Computed values

Crystal & Space group & Case & Functional & Remark & Result & expt. \\
\hline
CuSnAs2 & I-42d & - & r2SCAN meta-GGA & - & compression modulus 68 GPa & - \\
RbO3 & P21/c & (10-1) surface, ending in O over Rb & r2SCAN meta-GGA & - & E_surf 0.17 J m-2 & - \\
(NH4)2Cd3(SO4)3(OH)2·2H2O & Cmc2_1, no. 36 & - & r2SCAN+rVV10 & - & mdh* 15 m₀; effective density of states at the valence band edge at 300 K 1.4e+21 per cm³; ΔE(VB1–VB2) 0.00 eV & - \\
Ga2AgSc5 & I4/mcm, no. 140 & - & r2SCAN meta-GGA & - & spectral extent of optical hyperbolicity 0.00 eV; average interband contribution to Im(ε) in the 800–2500 nm range 42 & - \\
SnGaBaH & P3m1, no. 156 & gallium antisite on the tin site (Ga_Sn) & r2SCAN with HSE06 band edges & - & number of unpaired electrons per defect of charge 0 1; number of unpaired electrons per defect of charge -1 0.00 & - \\
PuSc3S4 & R-3m, no. 166 & - & r2SCAN meta-GGA & - & plasma energy ħω_p 3.80 eV; RMS Fermi velocity 3.74 ×10⁵ m/s; interconnect figure of merit ρλ 17.0 ×10⁻¹⁶ Ω m²; lowest plasma frequency ωp 2.39 eV; largest principal value of ωp 4.34 eV; resistivity × MFP along the best axis 13.0 ×10⁻¹⁶ Ω m² & - \\
PbSi6C & P-42m, no. 111 & - & MACE-MPA-0 (machine-learned potential) & doubtful: it relaxed to a cell whose proportions differ from the given one's by over 8% & atomic volume 19.1 Å^3/atom & - \\
HfSc2MgO6 & R3, no. 146 & hole-type charge carriers & HSE06 + spin-orbit coupling & The holes are so heavy that they may hop rather than move in bands, which the calculation assumes & Seebeck coefficient S at T = 300 K and doping concentration 1e+18 cm⁻³ 800 μV/K; Seebeck coefficient S at T = 300 K and doping concentration 1e+19 cm⁻³ 601 μV/K; Seebeck coefficient S at T = 300 K and doping concentration 1e+20 cm⁻³ 405 μV/K; Seebeck coefficient S at T = 300 K and doping concentration 1e+21 cm⁻³ 220 μV/K & - \\
Li2ZnSnSe4 & I-4 & - & r2SCAN+rVV10 & - & density 4.38 g/cm³; ΔE vs. competing phases -17 meV atom⁻¹; cohesive energy 3.34 eV/atom & Li2ZnSnSe4 (monoclinic, Pc): density 4.362 g/cm³ (calculated from X-ray cell) \\
ThOs2Ge2 & I4/mmm & (105) surface & r2SCAN+rVV10 & - & E_surf 1.83 J m-2 & - \\
Ag3YTe3 & R-3, no. 148 & hole-type charge carriers & r2SCAN + spin-orbit coupling & - & Seebeck coefficient S at T = 300 K and doping concentration 1e+18 cm⁻³ 339 μV/K; Seebeck coefficient S at T = 300 K and doping concentration 1e+19 cm⁻³ 161 μV/K; Seebeck coefficient S at T = 300 K and doping concentration 1e+20 cm⁻³ 86 μV/K; Seebeck coefficient S at T = 300 K and doping concentration 1e+21 cm⁻³ 31 μV/K & - \\
KMnSn3O8 & Cm & - & r2SCAN+U shifted to the HSE06 gap & - & n∞ 1.93; ε_inf 3.72; n at 589 nm 1.93; optical birefringence (λ → ∞) 0.090; birefringence at 589 nm 0.074; threshold energy for direct absorption of 1 per micrometer 1.56 eV & - \\